First-principles data

## orthorhombic Co2 La1 Y1 (Amm2)
PBEsol results
formation energy: -0.09 eV/atom

## orthorhombic Ag1 Ca1 La1 S1 Se2 (Cmcm)
r2SCAN+rVV10 results
formation energy: -1.75 eV/atom

## orthorhombic Mg2 Pt1 Sr1 (Cmcm)
PET-OMat-S (machine-learned potential) results
formation energy: -0.61 eV/atom

## rhombohedral Al1 Ba1 Cu1 Pt1 (R3m)
r2SCAN results
formation energy: -0.66 eV/atom

## wurtzite-derived Mg2SbN3 (Cmc21)
LDA results
remark: doubtful: it includes the strain energy of another functional's geometry
formation energy: -0.74 eV/atom

## trigonal Ba1 F6 Ni1 Pb1 (P3)
r2SCAN+U results
formation energy: -3.03 eV/atom

## tetragonal La5 Na1 S8 (I-4)
r2SCAN+rVV10 results
formation energy: -2.44 eV/atom

## hexagonal Dy1 Mg1 Pd1 (P-62m)
r2SCAN results
formation energy: -0.70 eV/atom

## TiCoC2 (P4/nmm)
MACE-MPA-0 (machine-learned potential) results
formation energy: -0.27 eV/atom

## orthorhombic Co1 Mn1 (Cmmm)
r2SCAN results
formation energy: -0.11 eV/atom

## rhombohedral Na1 O2 Rh1 (R3m)
MACE-MPA-0 (machine-learned potential) results
formation energy: -1.22 eV/atom

## Sn3S4Se2 (C2/m)
rev-vdW-DF2 results
formation energy: -0.39 eV/atom

## orthorhombic H1 K1 O2 Si1 (Cmcm)
SevenNet-0 (machine-learned potential) results
remark: doubtful: it relaxed to a cell whose proportions differ from the given one's by over 8%
formation energy: -1.48 eV/atom

## Zr2Ti2BiSb (I4mm)
LDA results
formation energy: -0.55 eV/atom

## orthorhombic manganese sulfate (Cmcm)
rev-vdW-DF2 results
formation energy: -1.49 eV/atom
lab value: formation enthalpy = -1066 kJ/mol (orthorhombic, 298 K)

## SrAl2GaSi (I4mm)
vdW-DF3-opt2 results
formation energy: -0.34 eV/atom